Computed values

CdBeSe2 (Pna21), substitutional F on the Se site, Wyckoff site 4a, x = 0.11, y = 0.15, z = 0.6; r²SCAN with HSE06 band edges; full width at half maximum of the emission band at 300 K for hole capture at charge -1: 0.39 eV
TlNdS2 (R-3m), S vacancy; r²SCAN+rVV10 with HSE06 band edges; full width at half maximum of the emission band at 300 K for electron capture at charge +2: 0.35 eV
ZrSiO4 (I41/amd), Al on Si's site; r²SCAN with HSE06 band edges (remark: further charges may be stable); full width at half maximum of the emission band at 300 K for electron capture at charge 0: 0.69 eV
half-Heusler NbRuSb, Nb monovacancy; r²SCAN with HSE06 band edges; full width at half maximum of the emission band at 300 K for hole capture at charge -2: 0.24 eV
ZnBeSe2 (I-42d), substitutional F on the Se site; r²SCAN with HSE06 band edges; full width at half maximum of the emission band at 300 K for electron capture at charge 0: 0.59 eV
ZnBeSi2N4 (I-4), N monovacancy; r²SCAN with HSE06 band edges (remark: further charges may be stable); full width at half maximum of the emission band at 300 K for hole capture at charge 0: 0.58 eV
CdBeS2 (I-42d), substitutional Li on the Cd site; r²SCAN with HSE06 band edges; full width at half maximum of the emission band at 300 K for electron capture at charge 0: 0.46 eV
Zr2ON2 (P1), substitutional Al on the Zr site, Wyckoff site 1a, x = 0.79, y = 0.32, z = 0.04; r²SCAN with HSE06 band edges; full width at half maximum of the emission band at 300 K for electron capture at charge 0: 0.46 eV